Simulation summary

r²SCAN gives LuAsP4 in P21/m a magnitude of C_Q(As) of 207 MHz and a highest nuclear quadrupole resonance frequency of arsenic of 105 MHz. r²SCAN gives In2AlP3 in I-4m2 a magnitude of C_Q(Al) of 3.48 MHz and a highest nuclear quadrupole resonance frequency of aluminum of 1.04 MHz. r²SCAN gives intermetallic Nb2Ni2Au in P4/mbm a magnitude of C_Q(Ni) of 11.1 MHz and a highest nuclear quadrupole resonance frequency of nickel of 5.55 MHz. r²SCAN predicts that Ag2AuSiS4 in I-42m has a magnitude of C_Q(S) of 13.5 MHz and a highest nuclear quadrupole resonance frequency of sulfur of 7.59 MHz.